Computed values

HSE06+SOC run on AgCuIn2S4 (I-4) finished: intrinsic a-axis thermopower at 900 K = -487 uV/K, Seebeck tensor component S_cc at 900 K without doping = -476 uV/K
r2SCAN+SOC run on AlAs finished: thermoelectric power of the undoped crystal at 900 K = -307 uV/K
r2SCAN+SOC run on LiCaSb (Pnma) (remark: The undoped crystal's own electrons and holes change the coefficient by 10 μV/K or more up to 10¹⁸ per cm³ at 900 K, and the second set's often at heavier doping and lower temperature too. Those values hang on the gap, and on giving electrons and holes the same relaxation time. r2SCAN usually makes a gap too narrow. HSE06 gives these bands a gap of 1.06 eV) finished: intrinsic a-axis thermopower at 600 K = 542 uV/K, intrinsic a-axis thermopower at 900 K = 348 uV/K, intrinsic b-axis thermopower at 600 K = -259 uV/K, intrinsic b-axis thermopower at 900 K = -174 uV/K
r2SCAN+SOC run on Sr3Mg2Cu2Sb4 (P-3m1) (remark: The undoped crystal's own electrons and holes change the coefficient by 10 μV/K or more up to 10¹⁸ per cm³ at 600 K and up to 10¹⁹ at 900 K, and the second set's often at heavier doping and lower temperature too. Those values hang on the gap, and on giving electrons and holes the same relaxation time. r2SCAN usually makes a gap too narrow. HSE06 gives these bands a gap of 0.60 eV) finished: intrinsic a-axis thermopower at 300 K = 255 uV/K, intrinsic a-axis thermopower at 600 K = 112 uV/K, intrinsic a-axis thermopower at 900 K = 69 uV/K, Seebeck tensor component S_cc at 300 K without doping = 237 uV/K
r2SCAN+U+SOC run on NiO2 (R-3m) (remark: The undoped crystal's own electrons and holes change the coefficient by 10 μV/K or more up to 10¹⁸ per cm³ at 900 K, and the second set's often at heavier doping and lower temperature too. Those values hang on the gap, and on giving electrons and holes the same relaxation time. HSE06 gives these bands a gap of 2.56 eV) finished: intrinsic a-axis thermopower at 900 K = -437 uV/K, Seebeck tensor component S_cc at 900 K without doping = -618 uV/K
r2SCAN+SOC run on KCd4As3 (R-3m) (remark: The undoped crystal's own electrons and holes change the coefficient by 10 μV/K or more up to 10¹⁹ per cm³ at 300 K, up to 10²⁰ at 600 K and up to 10²⁰ at 900 K, and the second set's often at heavier doping and lower temperature too. Those values, of which some even have their sign reversed, hang on the gap, and on giving electrons and holes the same relaxation time. r2SCAN usually makes a gap too narrow) finished: thermoelectric power of the undoped crystal at 300 K = -103 uV/K, thermoelectric power of the undoped crystal at 600 K = -84 uV/K, thermoelectric power of the undoped crystal at 900 K = -73 uV/K
r2SCAN+SOC run on TaNiP2 (Pnma) (remark: The undoped crystal's own electrons and holes change the coefficient by 10 μV/K or more up to 10²¹ per cm³ at 300 K, up to 10²¹ at 600 K and up to 10²¹ at 900 K, and the second set's often at heavier doping and lower temperature too. Those values hang on the overlap, and on giving electrons and holes the same relaxation time. r2SCAN can close a real gap) finished: Seebeck tensor component S_cc at 300 K without doping = 11 uV/K, Seebeck tensor component S_cc at 600 K without doping = 10 uV/K
r2SCAN+SOC run on TiAsTe (Immm) (remark: The undoped crystal's own electrons and holes change the coefficient by 10 μV/K or more up to 10²¹ per cm³ at 300 K, up to 10²¹ at 600 K and up to 10²¹ at 900 K, and the second set's often at heavier doping and lower temperature too. Those values, of which some even have their sign reversed, hang on the overlap, and on giving electrons and holes the same relaxation time. r2SCAN can close a real gap. HSE06 gives these bands no gap) finished: intrinsic a-axis thermopower at 300 K = 12 uV/K, intrinsic a-axis thermopower at 600 K = 8 uV/K, intrinsic a-axis thermopower at 900 K = 9 uV/K, intrinsic b-axis thermopower at 300 K = -8 uV/K, intrinsic b-axis thermopower at 600 K = -78 uV/K, intrinsic b-axis thermopower at 900 K = -114 uV/K